First-principles data

Ga2SbP in No. 122 / r2SCAN / average phonon frequency of the Ga atoms 170 cm^-1 / average phonon frequency of the Sb atoms 136 cm^-1 / average phonon frequency of the P atoms 303 cm^-1
Rb4AuBr3 in No. 65, neutral V(Br) defect (site 1 of 2), 32-atom cell, from the pure elements / LDA (remark: doubtful: it includes the strain energy of another functional's geometry) / E_form 4.60 eV
cubic perovskite thallium manganese chloride in No. 221 / HSE06 / calculated energy band gap 4.93 eV
PtPd2Al in P4/mmm / HSE06 / C13 174.0 GPa / C33 260.7 GPa / C44 98.54 GPa / Poisson's ratio (Hill) 0.349 / polycrystalline longitudinal sound velocity 4.817 km s⁻¹ / transverse sound velocity vt of the polycrystalline aggregate 2.321 km s⁻¹
BiCd2InO6 in No. 146 / r2SCAN shifted to the HSE06 gap / refractive index n (λ → ∞) 2.20 / high-frequency dielectric constant 4.82 / optical constant n at 589 nm 2.41 / optical birefringence (λ → ∞) 0.048 / birefringence at a wavelength of 589 nm 0.005 / direct optical absorption onset E_onset at 1 μm⁻¹ 2.20 eV
CsPaOS2 in P21/m / r2SCAN+rVV10 / cV(298 K) 0.254 J g⁻¹ K⁻¹
Ca2PdCu3Sn4 in P-4m2 / r2SCAN / calculated energy band gap 0.00 eV
Ag8In2Sn in No. 12 / r2SCAN / reflectance (λ = 450 nm) 69 % / reflectance (λ = 550 nm) 73 % / reflectance (λ = 633 nm) 75 % / reflectance (λ = 650 nm) 75 %
Ba3ScRuAsO4 in No. 129 / r2SCAN+rVV10 / net magnetization 0.00 μB per atom
As2S5 in Fdd2 / r2SCAN+rVV10 / B0 11 GPa
La2MgFeC in No. 123 / r2SCAN / largest magnetic moment from the spin density integrated over an atomic sphere 2.14 μB
Ca5Ir3O12 in P-62m / r2SCAN / DOS at EF 0.15 per eV per atom
VW5Ir6 in No. 71 / r2SCAN / plasma frequency ωp 6.78 eV / rms band velocity at the Fermi level 7.31 ×10⁵ m/s / interconnect figure of merit ρλ 8.28 ×10⁻¹⁶ Ω m² / minimum plasma frequency 6.28 eV / ωp,max 7.33 eV / resistivity–mean free path product along the best axis 6.89 ×10⁻¹⁶ Ω m²
D022 VPd3 / MACE-MPA-0 (machine-learned potential) / minimum optical phonon frequency ω_min at the Γ point (imaginary modes negative) 113.0 cm^-1
Sb2O2(SO4) in No. 15, (10-1) surface / r2SCAN / surface ionization potential (IP) 6.46 eV
Fm-3m NaCl(100) on P-421m BaTe3(100), fit 2 / r2SCAN+rVV10 with HSE06 band edges / barrier height for holes going from NaCl to BaTe3 -2.01 eV / barrier height for electrons going from BaTe3 to NaCl 3.29 eV
YCu2Sb2 in Cmcm / r2SCAN / N(EF) with SOC 0.22 per eV per atom
FeNi5 in No. 65 / r2SCAN / B0 213 GPa
LuInSi2O7 in No. 5 / r2SCAN / ΔHf -2.99 eV per atom
Cu2GaAlOSe3 in No. 1, on the lattice of Cu2InAlOSe3 / PBEsol / calculated minimum direct energy gap 0.331 eV
La2Pt3Au4 in No. 69 / r2SCAN / La-site Vzz 8.78 ×10²¹ V/m² / EFG asymmetry parameter η at the La site 0.14 / size of the La NMR quadrupolar coupling CQ 43.7 MHz / La NQR frequency ν_NQR (highest line) 9.35 MHz
Li2In2GeS6 in No. 9 / r2SCAN / energy required to separate the solid into free neutral atoms 3.60 eV per atom
TlBi2O4Cl in No. 123 / r2SCAN shifted to the HSE06 gap / calculated energy difference ΔE (absorption onset minus band gap) 0.65 eV / direct optical absorption onset E_onset at 10 μm⁻¹ 3.94 eV / direct absorption coefficient at 589 nm 0.00 per μm / ideal solar conversion efficiency of a 0.5 micron thick PV cell without phonon-assisted absorption 3.1 %
Cd2GaAl2 in P2/m / vdW-DF-cx / DOS near EF (about ±0.2 eV) 0.404 states/eV per atom
LaInGe2 in P42mc / r2SCAN / elastic shear modulus 24.7 GPa / Young's modulus (Y) 65.1 GPa / Poisson's ratio 0.32 / ρ 6.77 g/cm3 / bulk modulus of elasticity 59.0 GPa / universal elastic anisotropy (AU) 0.50
inverse spinel copper(II) gallate in No. 74 / r2SCAN / average electron effective mass 16.00 mₑ
spinel ZnCr2S4 in Fd-3m / vdW-DF2 / ΔHf -0.90 eV per atom
La5Zn2Sn in No. 140, (100) surface, 2 La termination above Zn / r2SCAN / perpendicular relaxation of the outermost lanthanum atoms away from the slab's central plane -0.23 Å
Ba2Ir3CuSn4 in No. 115 / r2SCAN / DOS at EF 0.66 per eV per atom
Au3TaS3Te in No. 160 / PBEsol / minimum optical phonon frequency ω_min at the Γ point (imaginary modes negative) 30.95 cm^-1
KPuTe4 in No. 125 / r2SCAN+rVV10 / V/N 34.3 Å³/atom
YNi4Sb2 in No. 136, (100) surface, 11.1 Å film / r2SCAN (remark: doubtful: the cells may differ in a second way, such as a distortion that only some of them made, so their differences needn't come from the stated change) / surface energy γ 1.19 J/m^2